Compound	Symmetry	System	Theory	Result
orthorhombic DyCN2F	Cmcm	-	r2SCAN+rVV10	largest longitudinal-mode acousto-optic figure of merit 6.25 10⁻¹⁵ s³/kg; maximum Brillouin figure of merit n⁷p²/(ρv) 210 10⁻⁹ m² s/kg; mean refractive index change per unit pressure 5.65 10⁻³ per GPa; highest photoelastic stress coefficient 8.14 per TPa
hexagonal CaIn2P2(0001) grown on α-GaGeTe(0001)	-	-	r2SCAN+rVV10	work of separation W_sep 0.903 J/m²; minimum distance across the interface d_min 3.35 Å; interface dipole 0.0701 eV
tetragonal WO3(001) grown on tetragonal BaO2(001)	-	-	r2SCAN+rVV10	work of separation W_sep 0.344 J/m²; minimum distance across the interface d_min 2.73 Å; interface dipole 1.78 eV
ZrGa2/H-terminated diamond(110)	-	-	r2SCAN	interface energy per unit area 0.51 J/m²
Ca2ScPt7Si3	I-4m2	-	r2SCAN	reflectivity (450 nm) 52 %; reflectivity (550 nm) 56 %; reflectivity (633 nm) 57 %; reflectivity (650 nm) 57 %
EuTaO4	C2/c	at 600 K	r2SCAN	median mean free path of heat-carrying phonons 9.0 nm; κ-weighted median phonon speed 2.6 km s⁻¹; median heat-carrier lifetime 3.2 ps
orthorhombic IrMn3	Pmmn	-	r2SCAN	size of the spin moment per manganese atom with spin-orbit interaction included 3.73 μB; size of the spin moment per iridium atom with spin-orbit interaction included 0.19 μB; net spin magnetisation including spin-orbit coupling 3.89 μB per formula unit
Mo2P4O15	P21	-	HSE06	highest Mo on-site moment magnitude within atom-centered spheres 0.41 μB
CaLa3S4	Cmmm	-	r2SCAN	ε″ (interband, 0.5 eV) 55; ε″ (interband, 0.75 eV) 12; ε″ (interband, 1 eV) 3.8; ε″ (interband, 1.25 eV) 2.1; ε″ (interband, 1.5 eV) 1.5; ε″ (interband, 2 eV) 1.8
rhombohedral Ge4SSeTe2	R3m	biaxial ε_∥ = -0.5%, (0001) plane	PET-OMat-S (machine-learned potential)	frequency of the lowest Γ-point optical mode (negative values denote imaginary frequencies) 40.81 1/cm
monoclinic MnVYLuC3	Cm	double counting: fixed, bands: r2scan, kelvin: 600	r2SCAN+DMFT at 600 K with a fixed double counting, paramagnetic	DMFT gap in the paramagnetic phase 0.0 eV; largest long-time local moment (z component, paramagnetic DMFT) 0.81 μB; largest single-axis instantaneous local moment from dynamical mean-field theory 2.14 μB
monoclinic Sm2C3N6	C2/m	calculated at 600 K	r2SCAN	cubic anharmonic force as a percentage of the harmonic force at classical thermal displacements 21; off-diagonal contribution to lattice thermal conductivity in percent 10